Simulation summary

Within r²SCAN+U+rVV10, K3TiCl6 in P21/c is found to have a cell volume per atom of 26.6 Å3/atom.